Simulation summary

Crystal	Symmetry	System	Theory	Isomer shift against Ru metal (Ru) [mm/s]	Quadrupole coupling (Ru) [mm/s]	Field gradient Vzz (Ru) [×10²¹ V/m²]	Field gradient's asymmetry (Ru)
hexagonal Y₂Ru₃Si	P6₃/mmc	99Ru Mössbauer spectrum	r2SCAN	-0.04	-0.62	-7.95	0.78